DFT results

We ran r2SCAN on Sc4CBi2N (space group P-3m1) and found that its interband ε2 (3 eV) is 11 and its interband ε2 (5 eV) is 8.9. We ran r2SCAN on calcium europium fluoride (CaEu₄F₁₀) (space group Immm, orthorhombic) and found that its energy above hull is 9 meV/atom, its cohesive energy is 5.42 eV/atom and its density is 5.90 g/cm³. When the Sr-Ir-In compound Sr₈IrIn₂ (space group C2/m, monoclinic) is calculated with r2SCAN, the shear modulus is 11.6 GPa, the Young's modulus is 29.5 GPa, the Poisson ratio is 0.28, the density is 4.46 g/cm³, the hydrostatic bulk modulus is 21.7 GPa and the universal anisotropy index is 0.67. When the O self-interstitial in columbite-type MgV₂O₆ (space group Pbcn, orthorhombic) is calculated with r2SCAN with HSE06 band edges (remark: further charges may be stable), the zero phonon line (electron capture at charge +1) is 2.01 eV, the relaxation energy (electron capture at charge +1) is 1.08 eV, the mean phonon energy (electron capture at charge +1) is 69 meV, the lower bound on the Huang Rhys factor (electron capture at charge +1) is 15.5, the classical barrier to nonradiative capture (electron capture at charge +1) is 0.20 eV and the emission peak if radiative (electron capture at charge +1) is 0.94 eV. We ran r2SCAN+U on yttrium chromium oxide (Y₂CrO₅) (space group Pnma, orthorhombic) and found that its shear modulus is 71.0 GPa, its Young's modulus is 183 GPa, its Poisson ratio is 0.29, its density is 4.91 g/cm³, its hydrostatic bulk modulus is 142 GPa and its universal anisotropy index is 0.27. When the Co-Cu-Sn compound CoCu₄Sn (space group F4̄3m, cubic) is calculated with r2SCAN (remark: not the ground state), the density of states within about 0.2 eV of the Fermi level is 0.447 states/eV per atom, the spin polarisation near the Fermi level is -19.34 %, the elastic constant C11 is 173.6 GPa, the elastic constant C12 is 92.21 GPa and the elastic constant C44 is -759.5 GPa. When calcium palladium copper arsenide (CaPdCuAs₂) (space group I4̄m2, tetragonal) is calculated with r2SCAN, the density is 6.54 g/cm³. We ran r2SCAN+rVV10 on lead neptunium chloride (Pb₂NpCl₈) (space group C2/m, monoclinic) and found that its net moment is 0.27 μB/atom. We ran r2SCAN+rVV10 on Fr2NaCmCl6 (space group Fm-3m) and found that its site moments (Cm) is 6.65 μB. We ran r2SCAN on Zr3Ga5 (space group Cmcm) and found that its mean Bader basin volume (Zr) is 15.6 Å³ and its mean Bader basin volume (Ga) is 19.0 Å³. We ran PBEsol on rock-salt SnSe (+2.4% strain applied along the [110] axis) and found that its lowest optical phonon at the zone centre (negative if imaginary) is 23.22 cm⁻¹. We ran r2SCAN+rVV10 with HSE06 band edges on Pt₂Ge₃ (100) on a CaBr₂ (100) substrate (remark: this method failed a lab check: a barrier's change between two metals on one substrate) and found that its electron barrier is 2.95 eV and its hole barrier is 2.94 eV. We ran r2SCAN on strontium copper oxide (SrCu₂O₃) (space group Cmmm, orthorhombic) and found that its density is 5.51 g/cm³ and its cohesive energy is 4.56 eV/atom. We ran r2SCAN+rVV10 with HSE06 band edges on Sc on the Zr site in scandium indium zirconium selenide (Sc₃In₃ZrSe₈) (space group R3̄m, rhombohedral) (growth conditions most conducive to defect formation) and found that its formation energy with Fermi level at valence band top (charge 0) is -0.01 eV and its formation energy with Fermi level at valence band top (charge -1) is -0.01 eV. When a (101)-oriented surface of hafnium titanium nickel antimonide (HfTi₂Ni₄Sb₄) (space group I4̄2m, tetragonal) (terminated by a half-occupied layer of Sb, with Ni beneath) is calculated with r2SCAN, the outer atoms move out from slab middle (Sb) is -0.10 Å. We ran r2SCAN on the Ca-Mg-Zn compound CaMgZn₄ (space group F4̄3m, cubic) and found that its energy of formation is -0.21 eV/atom.